First-principles data

When rhombohedral Tl3NSe3 (R3m) is calculated with SevenNet-l3i5 (machine-learned potential), the unit-cell volume (hexagonal axes) is 572.0 Å³, the number of atoms in the cell is 21 and the volume per atom is 27.24 Å³.
When thortveitite (Sc2Si2O7) (C2/m) is calculated with r2SCAN meta-GGA, the unit cell volume is 253.0 Å³ and the number of formula units Z is 2.
When orthorhombic LiAlZr2O6 (Pmm2) is calculated with rigid-ion Morse (force field), the unit cell volume (10 atoms) is 129.0 Å³.
When tetragonal ZrNiAgSi2 (I-4m2) is calculated with DFT-LDA, the cell volume is 146.6 Å³, the number of atoms in the cell is 10 and the volume per atom is 14.66 Å³.
We ran r²SCAN+rVV10 on Rb2SnBr3Cl (Immm) and found that its cell volume (14 atoms) is 537.6 Å³.
We ran PET-MAD-S 1.6 (machine-learned potential) on tetragonal VSi2 (I4/mmm) and found that its conventional cell volume (Z = 2) is 74.17 Å³ and its volume per atom is 12.36 Å³.
When alpha-PbO (P4/nmm) is calculated with PBE+D3(BJ), the volume of the unit cell (Z = 2) is 80.46 Å³.
When Y2ScInAs4 (I-4m2) is calculated with r2SCAN meta-GGA, the volume of the unit cell is 377.1 Å³ and the number of atoms in the cell is 16.